Calculated properties

monoclinic ZnAl2Se3S [Cm, No. 8]
functional: PBEsol
remark: doubtful
hole effective mass (harmonic mean over directions): 0.731 m_0

kesterite Cu2ZnGeSe4, electron carriers
functional: HSE06 + spin-orbit coupling
(PF/τ)_max (300 K, abs(S) ≥ 100 μV/K): 1.6 ×10¹⁰ W/(m K² s)

P-4m2 CdZnTe2(100) [zincblende (110)] on Fm-3m K2Pt(110)
functional: r2SCAN+rVV10
interfacial work of separation: 0.83 J/m²
shortest interatomic distance across the interface: 2.45 Å
dipole potential step across the interface: 2.21 eV

rhombohedral Ca2Cu3Zn14 (12-32) surface [R-3m, No. 166]
functional: r2SCAN
E_surf: 1.2 J/m²

L21 GdCu2In
functional: HSE06
density of electronic states g(E) within roughly 0.2 eV on either side of the Fermi level: 0.272 states/eV per atom
spin polarisation in the vicinity of the Fermi level: -14.21 %
maximum spin magnetic moment on a single atom: 7.097 μ_B

tetragonal AgCuAl2Te4 [I-42m, No. 121]
functional: r2SCAN+rVV10 shifted to the HSE06 gap
calculated energy difference ΔE (absorption onset minus band gap): 0.13 eV
lowest photon energy with direct absorption coefficient α_dir ≥ 10 μm⁻¹: 2.61 eV
coefficient of direct absorption for 589 nm light: 3.6 per μm
ideal PCE at 0.5 μm absorber thickness (direct transitions only): 27.0 %

triclinic Cr7TiO12 [P1, No. 1]
functional: r2SCAN+U
energy above the hull (EAH): 11 meV per atom
calculated density: 5.09 g/cc

cubic MgHg3Se4 [P-43m, No. 215], Li at the Mg position (LiMg)
functional: DD-RSH-CAM
(-/+) level relative to the valence band maximum: 0.35 eV
(-/+) level's depth below the conduction band minimum: 0.68 eV

Pb5Se4Te [R3m]
functional: LDA
calculated smallest direct gap: 0.918 eV

BeCdHgS3 [P3m1]
functional: PBEsol
calculated smallest direct gap: 0.813 eV

tetragonal NiAuSn4 [P4/mmm, No. 123]
functional: HSE06
average volume per atom: 23 Å^3/atom

orthorhombic MgZr3PdPt2Al2 [Amm2, No. 38]
functional: r2SCAN
Fermi-level DOS including spin-orbit effects: 0.53 per eV per atom

ScPSe4 [P-1]
functional: r2SCAN+rVV10
K/μ: 1.65
vl: 3.09 km/s
shear sound velocity: 1.79 km/s
average speed of sound: 1.99 km/s
Debye temperature: 202 K
minimum lattice contribution to the thermal conductivity: 0.43 W/(m K)

Pt2Pd3 [I4/mmm], +1% biaxial strain in the (110) plane
functional: r2SCAN
softest optical mode frequency at q = 0 (negative if unstable): 58.09 cm^-1

orthorhombic GeO2 [Pbcn, No. 60]
functional: r2SCAN
energy above the hull (EAH): 19 meV per atom
cohesive energy per atom: 4.99 eV per atom
calculated density: 6.27 g/cc
expt.: GeO2 (amorphous): density = 3.64 g/cm³; GeO2 (phase not stated): cohesive energy = 340.9 kcal/mol

orthorhombic YF3 [Cmcm, No. 63]
functional: r2SCAN
rms atomic displacement of yttrium per Cartesian direction at 298 K: 0.068 Å
rms atomic displacement of fluorine per Cartesian direction at 298 K: 0.088 Å

monoclinic Sc3Zr2NbN6 [C2/m, No. 12]
functional: r2SCAN
C46: 20.7 GPa

La3Cu2In3 [C2/m], (100) surface
functional: r2SCAN
E_surf: 0.7 J/m²

Sn4Ge3Pb2Si [R3m]
functional: PBEsol
formation energy: 0.2 eV per atom

tetragonal La4BiTe3 [I4/mmm, No. 139]
functional: r2SCAN+rVV10
bulk modulus: 59 GPa

tetragonal BaCu2O2(100)/rhombohedral LiCoO2(0001)
functional: r2SCAN+rVV10 with HSE06 band edges
VBO (BaCu2O2 − LiCoO2): 1.15 eV
CBO (BaCu2O2 − LiCoO2): -0.521 eV

trigonal NaTlCaBr6 [P-31c, No. 163]
functional: r2SCAN+rVV10
electric field gradient Vzz at Ca: 0.36 ×10²¹ V/m²
EFG asymmetry (Ca): 0.00
unsigned quadrupole coupling constant (QCC) of Ca: 0.359 MHz
highest NQR transition frequency for Ca: 0.077 MHz
electric field gradient Vzz at Br: 27.0 ×10²¹ V/m²
EFG asymmetry (Br): 0.55

tetragonal Mg2IrIn [I-4m2, No. 119]
functional: r2SCAN
ε′(633 nm): 8.4
imaginary dielectric function ε2(633 nm): 17

garnet-type Sr3In2Ge3O12
functional: HSE06
calculated Eg^dir: 4.45 eV
calculated energy gap including spin-orbit interaction: 4.45 eV

rhombohedral Ga2O3(0001)/cubic CdS(111)A
functional: r2SCAN+rVV10
interfacial work of separation: 1.16 J/m²
shortest interatomic distance across the interface: 2.29 Å

P63/mcm Hf5Al3N(10-11) on P-62m SrAs(10-10)
functional: r2SCAN+rVV10 with HSE06 band edges
remark: this method failed a lab check: a barrier's change between two metals on one substrate
n-type SBH: -0.139 eV
p-type SBH: 0.711 eV

monoclinic PrMo2SbO9 [C2/c, No. 15]
functional: r2SCAN shifted to the HSE06 gap
remark: 4f levels left out
lowest photon energy with direct absorption coefficient α_dir ≥ 1 μm⁻¹: 4.39 eV
calculated energy difference ΔE (absorption onset minus band gap): 0.09 eV
lowest photon energy with direct absorption coefficient α_dir ≥ 10 μm⁻¹: 4.63 eV
coefficient of direct absorption for 589 nm light: 0.00 per μm
ideal PCE at 0.5 μm absorber thickness (direct transitions only): 0.0 %

orthorhombic Mg2ZnSn2 [Ibam, No. 72]
functional: r2SCAN
avg. Im ε_inter for λ from 800 to 2500 nm: 38

RbLaMnWO6 [P21]
functional: HSE06
calculated Eg^dir: 3.27 eV
calculated energy gap including spin-orbit interaction: 3.18 eV

HfZrSn2O6 [R-3m]
functional: r2SCAN+rVV10
average volume per atom: 14 Å^3/atom

B2 PdAl, -1.2% biaxial strain in the (001) plane
functional: r2SCAN+rVV10
density of electronic states g(E) within roughly 0.2 eV on either side of the Fermi level: 0.299 states/eV per atom
mean magnitude of the group velocity on the Fermi surface: 10.97 10⁵ m/s

tetragonal Ag2MnAsSe4 [I-4, No. 82]
functional: r2SCAN+rVV10
nearest-neighbour Mn–Se distance: 2.48 Å
nearest-neighbour As–Se distance: 2.49 Å
nearest-neighbour Ag–Se distance: 2.62 Å